Simulation summary

formula, space group, case, functional, remark, result
Ba₂SnOS₃, "Immm, orthorhombic", -, AM05, doubtful, hole mass (harmonic mean over directions) 0.676 m_e
bixbyite In₂O₃, -, "cobalt interstitial migration, q = +3", r2SCAN meta-GGA, "At the highest saddle the closed shell isn't the lowest electronic state; If the spin changes on the way, to 2 unpaired electrons, the barrier in r2SCAN in the smaller cell could be as low as 1.27 eV; If the spin changes on the way, to 4 unpaired electrons, the barrier in r2SCAN could be as low as 1.04 eV; If the spin changes on the way, to 4 unpaired electrons, the barrier in HSE06 could be as low as 0.83 eV", migration barrier (in all three dimensions) 1.95 eV
Sc₁₅MgC₈, "P3m1, trigonal", -, r2SCAN meta-GGA, -, net magnetic moment 0.05 μB per atom
Ba2VN3, Cmce, at 600 K, r2SCAN meta-GGA, -, cubic forces at classical thermal displacements percent of harmonic 21; four phonon percent of heat carrying phonons scattering 22; tunnelling percent of conductivity 30
Cu₄CoBr₆F, "Cm, monoclinic", -, r²SCAN+U, -, "electrons per atom (filled shells, F 2p) 5.7; band centre from the Fermi level (filled shells, F 2p) -5.92 eV"
BaCaZn, "P4/mmm, tetragonal", -, DFT (PBEsol), -, density of states within about 0.2 eV of the Fermi level 0.869 states/eV per atom; shear modulus (Hill average) 13.59 GPa; Young's modulus (Hill average) 33.37 GPa; elastic constant C11 43.07 GPa; elastic constant C12 9.12 GPa; elastic constant C13 12.93 GPa
TbBS₃, "Pna2₁, orthorhombic", -, r2SCAN meta-GGA, -, mean longitudinal polar phonon 30 meV
CoNi₂Rh, "Pmm2, orthorhombic", -, r2SCAN meta-GGA, -, net magnetic moment 1.09 μB per atom